Calculated properties

tetragonal BaTiO3 (P4mm), +1.2% uniaxial strain along [110] by HSE06 => computed smallest direct gap 3.418 eV [experiment: unstrained BaTiO3 (tetragonal, P4mm): smallest direct gap 3.05 eV (single crystal, 298 K, from k^2 extrapolation, optical absorption edge)]
hafnium nitride Hf3N4 (R-3m, no. 166), (11-20) facet, film 6.8 angstroms in thickness by HSE06 => computed smallest direct gap 2.217 eV [experiment: bulk Hf3N4 (cubic (c-Hf3N4), I-43d): band gap 1.8 eV]
Mg2SiO4 (P-3m1) by vdW-DF2 => computed smallest direct gap 4.533 eV [experiment: Mg2SiO4 (forsterite, Pnma): optical gap 7.5 eV (single crystal, onset of absorption, possibly excitonic, band gap may be higher, optical transmission)]
Cs4Au2PBi (Amm2, no. 38) by HSE06 => computed smallest direct gap 1.587 eV
Sn2HfSiO6 (R3), -2% biaxial strain in the (0001) plane by sX-LDA => computed smallest direct gap 3.746 eV, elastic strain energy 11.43 meV per atom, average of the two in-plane principal stresses (tension taken as positive) -6.187 GPa
ReSTe (F-43m, no. 216), uniaxial [110] strain of -3% by SCAN0 (remark: doubtful: the step to a band edge, which was taken from another method's bands, may not hold here) => computed smallest direct gap 1.534 eV
Mg6S5Se (C222, no. 21) by HSE06 => computed smallest direct gap 4.268 eV
spinel CdIn2O4 (Fd-3m) by M05 => computed smallest direct gap 3.677 eV
beryllium mercury sulfide BeHgS2 (I-42d, no. 122) by HSE06 => computed smallest direct gap 2.570 eV
In3Ga3PAs5 (R3, no. 146), uniaxial [0001] strain of +1% by HSE06 => computed smallest direct gap 0.443 eV
MgZn2WN4 (I-42m) by HSE06 => computed smallest direct gap 3.599 eV
lutetium bismuth oxide LuBiO3 (R-3, no. 148), pressurized to 6 GPa by PBE0 => computed smallest direct gap 4.299 eV
KGaPH (P3m1, no. 156) by PBEsol+D3(BJ)+SOC => computed smallest direct gap 1.819 eV
FeC4N6 (P4_2/mnm, no. 136) by DD-RSH-CAM => computed smallest direct gap 5.593 eV
Cu2ZnSiO4 (I-4, no. 82) by HSEsol (remark: doubtful) => computed smallest direct gap 1.363 eV
C20H14S2 (P2_1/c, no. 14), pressurized to 3 GPa by HSE06+D3 => computed smallest direct gap 1.519 eV
zinc oxide ZnO, (10-10) biaxial strain, ε∥ = -3%, ε⊥ = 0 by DD-PBE0 => computed smallest direct gap 3.112 eV [experiment: unstrained ZnO (wurtzite, P63mc): band gap 3.35 eV (300 K, direct)]
InGa2AlSb2As2 (Cm, no. 8) by PBE0+SOC => computed smallest direct gap 1.329 eV
H-type La2Si2O7, uniaxial strain ∥ [010]: +1.6%, transverse dimensions constant by WC => computed smallest direct gap 4.647 eV
cadmium zinc selenide Cd4ZnSe5 (R3m, no. 160), (11-20) facet, film 8.5 angstroms in thickness by LDA => computed smallest direct gap 1.339 eV
cadmium zinc sulfide Cd3ZnS4 (R3m, no. 160) by HSE06 => computed smallest direct gap 2.237 eV
beryllium cadmium mercury sulfide Be2CdHgS4 (I-4, no. 82) by HSE06 => computed smallest direct gap 2.904 eV
hafnium tin oxide HfSnO4 (P2_1/m, no. 11) by HSE06 => computed smallest direct gap 4.467 eV
InGaSSe (R3m, no. 160) by r2SCAN+D3(BJ) => computed smallest direct gap 1.053 eV